DFT results

Na₃Mn₄Te₆ (sodium manganese telluride) (No. 12); r2SCAN+rVV10; energy above hull 44 meV/atom; cohesive energy 3.20 eV/atom; states at Fermi level 0.28 per eV per atom; unenhanced Sommerfeld coefficient 8.7 mJ/(mol K²); density 4.59 g/cm³; formation energy with spin-orbit coupling -0.710 eV/atom; vs lab value: density = 3.952 g/cm³ (single crystal, X-ray density, single-crystal X-ray diffraction)
MgAuBi intermetallic (No. 216); r2SCAN+rVV10; energy above hull 62 meV/atom; cohesive energy 3.05 eV/atom; states at Fermi level 0.19 per eV per atom; unenhanced Sommerfeld coefficient 1.35 mJ/(mol K²); density 9.87 g/cm³; formation energy with spin-orbit coupling -0.323 eV/atom
LaMgAu₄Al₂ intermetallic (No. 166); DFT-r2SCAN; energy above hull 77 meV/atom; cohesive energy 3.97 eV/atom; states at Fermi level 0.41 per eV per atom; unenhanced Sommerfeld coefficient 7.68 mJ/(mol K²); density 10.63 g/cm³; formation energy with spin-orbit coupling -0.670 eV/atom
YZr₂Rh intermetallic (No. 99); DFT-r2SCAN; energy above hull 122 meV/atom; cohesive energy 5.61 eV/atom; states at Fermi level 0.90 per eV per atom; unenhanced Sommerfeld coefficient 8.52 mJ/(mol K²); density 6.99 g/cm³